Calculated properties

compound  symmetry  system  method  remark  result
Sc2AuCuGe2  P3m1  -  PET-OMAD-S (machine-learned potential)  -  lowest optical-branch frequency at the BZ center (negative for an imaginary mode) 96.99 1/cm
L21 GaTiNi2  -  -  r²SCAN  -  Raman shift Δν̃ of the most intense peak 106 1/cm
NiAl2Cl8  C2/c  -  r2SCAN+U+rVV10  -  magnetic moment 0.00 Bohr magnetons per atom
AgTiZr  P4/nmm  -  PBEsol  -  K0 115 GPa
ZrSHCl  R3m  uniaxial strain ε = -1.2% along [1-100]  HSE06+D3(BJ)  -  lowest optical-branch frequency at the BZ center (negative for an imaginary mode) 197.7 1/cm
FeCrY2  R3m  -  r2SCAN with spin–orbit coupling  -  Fe orbital magnetic moment (spin quantization axis along c) 0.032 μB
Sn5La8S  I-4  -  r²SCAN  -  heat of formation -1.06 eV per atom
Ac2PrCs3Se6  C2/m  -  HSE06  4f levels left out  computed energy band gap 2.99 eV
InAg2Mg  P6_3/mmc  -  r²SCAN  -  average Bader charge of Mg 1.55 e; average Bader charge of Ag -0.83 e; average Bader charge of In 0.12 e
Ti4La2O11  R3c  -  r²SCAN  -  mean atomic volume 11.3 Å³/atom
In3AsTeSe2  Cm  -  r2SCAN and r2SCAN+rVV10  signs depend on the cell's orientation  r42 (ionic) 2.75 pm/V; r23 (ionic) 1.03 pm/V; r53 (ionic) 0.70 pm/V; r31 (ionic) 0.23 pm/V; r11 (ionic) 0.89 pm/V; r62 (ionic) 1.38 pm/V
CdGePAs  I2_12_12_1  -  r2SCAN+rVV10  -  mean atomic volume 23.5 Å³/atom